Simulation summary

* HSbS2 (C2/m): r²SCAN+D3(BJ) strong-absorption edge at α = 10 × 10⁴ cm⁻¹ 2.570 eV, reflectance at 589 nm 30.18 %, n(589 nm) 3.415, extinction coefficient k at 589 nm 0.273, n(193 nm) 1.274, extinction coefficient k at 193 nm 1.748
* NaScW2O8 (P-3m1): DFT-HSE06 strong-absorption edge at α = 10 × 10⁴ cm⁻¹ 6.110 eV, reflectance at 589 nm 8.277 %, n(589 nm) 1.808, extinction coefficient k at 589 nm 0.000, n(193 nm) 2.657
* InMg₂SbO₆ (R3): DFT-HSE06 strong-absorption edge at α = 10 × 10⁴ cm⁻¹ 5.189 eV, reflectance at 589 nm 8.425 %, n(589 nm) 1.818, extinction coefficient k at 589 nm 0.000, n(193 nm) 2.060, extinction coefficient k at 193 nm 0.325
* BeCu2GeS4 (I-4), -0.5% biaxial strain in the (001) plane: GW (G0W0@r²SCAN) strong-absorption edge at α = 10 × 10⁴ cm⁻¹ 2.636 eV, reflectance at 589 nm 25.39 %, n(589 nm) 3.031, extinction coefficient k at 589 nm 0.010, n(193 nm) 2.478, extinction coefficient k at 193 nm 1.651
* potassium aluminum selenide (KAlSe₂) (I4/mcm), -1.2% (001) biaxial strain: HLE17 strong-absorption edge at α = 10 × 10⁴ cm⁻¹ 4.428 eV, reflectance at 589 nm 13.68 %, n(589 nm) 2.174, extinction coefficient k at 589 nm 0.000, n(193 nm) 2.636, extinction coefficient k at 193 nm 1.650
* lead magnesium chloride (PbMg₂Cl₆) (P3̄1m), shear strain of +3.38% between the [11̄00] and [112̄0] directions: LAK strong-absorption edge at α = 10 × 10⁴ cm⁻¹ 4.991 eV, reflectance at 589 nm 9.329 %, n(589 nm) 1.879, extinction coefficient k at 589 nm 0.000, n(193 nm) 1.812, extinction coefficient k at 193 nm 1.351
* InSnO3 (P-31m), -0.8% biaxial strain in the (0001) plane: HSE12 strong-absorption edge at α = 10 × 10⁴ cm⁻¹ 3.998 eV, reflectance at 589 nm 10.62 %, n(589 nm) 1.967, extinction coefficient k at 589 nm 0.000, n(193 nm) 1.939, extinction coefficient k at 193 nm 1.012
* orthorhombic tin(II) selenide (Pnma), shear strain of +1.2% between the [100] and [010] directions: DFT-HSE06 strong-absorption edge at α = 10 × 10⁴ cm⁻¹ 1.778 eV, reflectance at 589 nm 46.08 %, n(589 nm) 4.981, extinction coefficient k at 589 nm 1.086, n(193 nm) 1.220, extinction coefficient k at 193 nm 2.480 [observed: unstrained SnSe (Pnma): refractive index 3.8 (at 589 nm)]
* silver gold oxide (AgAuO₂) (P2₁/m), superlattice, 2/2 stacking: r²SCAN+D3(BJ) strong-absorption edge at α = 10 × 10⁴ cm⁻¹ 0.700 eV, reflectance at 589 nm 35.03 %, n(589 nm) 2.876, extinction coefficient k at 589 nm 1.638, n(193 nm) 1.648, extinction coefficient k at 193 nm 1.367